Computed values

crystal & space group & theory & result \\
\hline
PdSe8Cl2 & Pbca & r2SCAN+rVV10 & electron mass parallel to the b-axis 0.97 m_0; c-axis electron effective mass 1.1 m_0; effective electron mass in the a direction 3.0 m_0 \\
MnNa$_2$Se$_2$S & C2/m & DFT-r2SCAN & electron m* at 10° relative to [10−1] 1.3 m_0; electron m* at 14° relative to [101] 2.4 m_0; electron mass parallel to the b-axis 3.4 m_0 \\
rubidium tin phosphide (Rb$_2$SnP$_2$) & Ibam & r2SCAN+rVV10 & c-axis electron effective mass 0.49 m_0; effective electron mass in the a direction 2.4 m_0; electron mass parallel to the b-axis 5.3 m_0 \\
Li2Ba4Cd3P6 & Cmcm & r2SCAN+rVV10 & effective electron mass in the a direction 0.35 m_0; c-axis electron effective mass 0.39 m_0; electron mass parallel to the b-axis 7.0 m_0 \\
lead cadmium oxide (PbCdO$_3$) & Pnma & DFT-r2SCAN & electron mass parallel to the b-axis 0.11 m_0; c-axis electron effective mass 0.14 m_0; effective electron mass in the a direction 0.16 m_0 \\
barium iron chloride (BaFe$_2$Cl$_8$) & C2/c & r2SCAN+U+rVV10 & electron mass parallel to the b-axis 46 m_0 \\
AgIrS2 & P21/m & DFT-r2SCAN & electron effective mass at 2° from the normal to the ab plane 0.32 m_0; electron mass parallel to the b-axis 0.34 m_0; effective electron mass at 2° to the a direction 0.39 m_0 \\
lithium radium yttrium sulfide (LiRaYS$_3$) & Cmcm & DFT-r2SCAN & effective electron mass in the a direction 0.32 m_0; electron mass parallel to the b-axis 0.60 m_0; c-axis electron effective mass 0.83 m_0 \\
Cs2TeO4 & Pnma & DFT-r2SCAN & effective electron mass in the a direction 0.58 m_0; c-axis electron effective mass 0.66 m_0; electron mass parallel to the b-axis 0.67 m_0 \\
CsRb2Au3P2 & R-3m & r2SCAN+rVV10 & electron effective mass in the ab plane 0.32 m_0; c-axis electron effective mass 0.41 m_0 \\
potassium mercury uranium iodide (K$_2$HgUI$_6$) & R3 & r2SCAN+U & electron effective mass in the ab plane 17 m_0; c-axis electron effective mass 14 m_0 \\
ottemannite Sn$_2$S$_3$ & - & r2SCAN+rVV10 & c-axis electron effective mass 0.44 m_0; electron mass parallel to the b-axis 0.58 m_0; effective electron mass in the a direction 1.8 m_0 \\
silver zinc gold chloride (Ag$_2$ZnAuCl$_6$) & P1 & r2SCAN+rVV10 & electron m* at 13° relative to [10−1] 8.4 m_0; electron m* at 18° relative to [110] 30 m_0 \\
Cs2CdCl2F2 & I4/mmm & r2SCAN+rVV10 & electron effective mass in the ab plane 0.60 m_0; c-axis electron effective mass 0.36 m_0 \\
Ca3Co4O9 & P1 & r2SCAN+U & effective electron mass in the a direction 11 m_0 \\
C3H16F7N & P63 & r2SCAN+rVV10 & electron effective mass in the ab plane 0.77 m_0; c-axis electron effective mass 0.87 m_0 \\